Simulation summary

PdSb (space group Cmcm) | DFT-r2SCAN | unit-cell volume (8 atoms): 165.0 Å³
Tl2LiAgBr2Cl2 (space group Pmm2) | PET-OMat-S (machine-learned potential) | unit cell volume: 236.9 Å³ | number of atoms in the cell: 8 | volume per atom: 29.61 Å³
Ti$_4$CO (space group #10) | WC | cell volume: 74.41 Å³ | number of atoms in the cell: 6
SrHf$_4$S$_8$ (space group #12) | r2SCAN+rVV10 | conventional cell volume: 646.1 Å³ | number of atoms in the cell: 26